Simulation summary

Formula; Space group; Functional; net moment of the non-4f electrons [μB per formula unit]; Magnetization μ₀M without 4f moments [T]; Percentage spin polarisation at EF without 4f moments
Co9 Si2 Sm1; I41/amd; r2SCAN; 12.79; 1.01; -29